DFT results

r²SCAN+U run on As4Co3Mg3O16 (P21/c) finished: unit cell volume = 631.3 Å³, number of formula units Z = 2
optB88-vdW run on AgInAsCl (I212121) finished: volume of the conventional unit cell (Z = 4) = 457.8 Å³
GGA-PBEsol run on Se4TiZr (R-3m) finished: cell volume (hexagonal axes) = 362.3 Å³, number of formula units Z = 3
SG4 run on HfO3Pb (R3c) finished: volume of the unit cell (hexagonal axes) = 415.6 Å³, number of atoms in the cell = 30
HSE run on B3LiO5 (Amm2) finished: cell volume (18 atoms) = 185.4 Å³, volume per atom = 10.30 Å³
r²SCAN run on LaGaWO6 (P312) finished: unit cell volume (9 atoms) = 119.7 Å³
PET-OMat-S+D3(BJ) (machine-learned potential) run on GeSSe (P3m1) finished: cell volume V = 63.88 Å³, number of atoms in the cell = 3, volume per atom = 21.29 Å³
PET-OMat-S (machine-learned potential) run on CaZrPd4P4 (C2/m) finished: conventional cell volume = 324.7 Å³, number of formula units Z = 2, volume per atom = 16.24 Å³
PET-OMAD-S (machine-learned potential) run on AlMgPt2 (P4/mmm) finished: unit cell volume = 59.41 Å³, number of formula units Z = 1
PET-OMat-S (machine-learned potential) run on C3Ta2Zr (P4/nmm) finished: volume of the conventional unit cell (Z = 2) = 141.3 Å³, volume per atom = 11.78 Å³
r²SCAN run on Li2O (P42/mnm) finished: conventional cell volume = 55.98 Å³, number of formula units Z = 2
r²SCAN run on D024 HfPd3 (P63/mmc) finished: volume of the unit cell (16 atoms) = 252.5 Å³
r²SCAN run on YAu3 (Pmmn) finished: cell volume (8 atoms) = 158.6 Å³
MACE-MPA-0 (machine-learned potential) run on MnOZr3 (Pm-3m) finished: cell volume V = 90.79 Å³, number of formula units Z = 1, volume per atom = 18.16 Å³
HSE run on Al3Ga2Rh (Immm) finished: cell volume = 192.6 Å³, number of atoms in the cell = 12
PET-OMAD-S (machine-learned potential) run on Sr8CuN4 (R-3m) finished: cell volume V (hexagonal axes) = 1061 Å³, number of atoms in the cell = 39
PET-OMAD-S+D3(BJ) (machine-learned potential) run on ordered Mg0.75Zn0.25S (Pm-3m) finished: cell volume V = 131.1 Å³, number of atoms in the cell = 8, volume per atom = 16.39 Å³
PET-MAD-S 1.6 (machine-learned potential) run on As3Ga2In2P (Cmm2) finished: unit cell volume (16 atoms) = 398.1 Å³
PET-MAD-S 1.6 (machine-learned potential) run on GeMg2Sb3Y4 (Amm2) finished: unit-cell volume (20 atoms) = 519.8 Å³
r²SCAN run on CuRb2S4V (Fddd) finished: volume of the conventional unit cell = 1721 Å³, number of formula units Z = 8
r²SCAN+D3(BJ) run on HRbS (I4/m) finished: unit cell volume (Z = 8) = 531.0 Å³, volume per atom = 22.13 Å³
GGA-PBEsol run on CoSi (Pnma) finished: unit cell volume (Z = 4) = 90.16 Å³, volume per atom = 11.27 Å³
r²SCAN run on GeLa2Pt (P21/m) finished: unit-cell volume (8 atoms) = 214.1 Å³
r²SCAN run on AlMn2Pt (Cmcm) finished: volume of the unit cell = 229.9 Å³, number of atoms in the cell = 16